Calculated properties

| crystal | space group | functional | result | experiment |
|---|---|---|---|---|
| Sr-Au-Bi compound SrAu3Bi3 | P6_3/m, no. 176 | r²SCAN+rVV10 | energy above hull 2 meV/atom; cohesive energy 3.37 eV/atom; states at Fermi level 0.23 per eV per atom; unenhanced Sommerfeld coefficient 3.85 mJ/(mol K²); density 11.55 g/cm³; formation energy with spin-orbit coupling -0.352 eV/atom | - |
| La10Ge3Sb3 | P-62m, no. 189 | r²SCAN | energy above hull 56 meV/atom; cohesive energy 4.65 eV/atom; states at Fermi level 0.71 per eV per atom; unenhanced Sommerfeld coefficient 26.7 mJ/(mol K²); density 6.39 g/cm³; formation energy with spin-orbit coupling -0.986 eV/atom | - |
| CrMnNi2 | I-4m2 | r²SCAN | energy above hull 105 meV/atom; cohesive energy 4.07 eV/atom; states at Fermi level 1.06 per eV per atom; unenhanced Sommerfeld coefficient 9.96 mJ/(mol K²); density 7.82 g/cm³ | - |
| La6Rh2IrTe3 (lanthanum rhodium iridium telluride) | C2/m, no. 12 | r²SCAN+rVV10 | energy above hull 56 meV/atom; cohesive energy 5.61 eV/atom; states at Fermi level 0.64 per eV per atom; unenhanced Sommerfeld coefficient 18.2 mJ/(mol K²); density 7.48 g/cm³; formation energy with spin-orbit coupling -1.254 eV/atom | - |
| Y-Zr-Zn compound YZrZn4 | F-43m, no. 216 | r²SCAN | energy above hull 92 meV/atom; cohesive energy 2.94 eV/atom; states at Fermi level 0.71 per eV per atom; unenhanced Sommerfeld coefficient 9.96 mJ/(mol K²); density 6.88 g/cm³ | - |
| Pd15AuBi4 | P4/mmm | r²SCAN | energy above hull 5 meV/atom; cohesive energy 3.92 eV/atom; states at Fermi level 0.31 per eV per atom; unenhanced Sommerfeld coefficient 14.4 mJ/(mol K²); density 12.92 g/cm³; formation energy with spin-orbit coupling -0.169 eV/atom | - |
| Cu2Pd3Se4 (copper palladium selenide) | P2_1/c, no. 14 | r²SCAN | energy above hull 26 meV/atom; cohesive energy 3.64 eV/atom; states at Fermi level 0.15 per eV per atom; unenhanced Sommerfeld coefficient 3.15 mJ/(mol K²); density 7.91 g/cm³ | density 8.02 g/cm³ (jagueite, natural, slightly Ag-bearing, X-ray density) |
| Ba-Ir-In compound BaIr2In9 | P6/mmm, no. 191 | r²SCAN | energy above hull 0.0 meV/atom; cohesive energy 3.55 eV/atom; states at Fermi level 0.16 per eV per atom; unenhanced Sommerfeld coefficient 4.4 mJ/(mol K²); density 8.65 g/cm³; formation energy with spin-orbit coupling -0.392 eV/atom | - |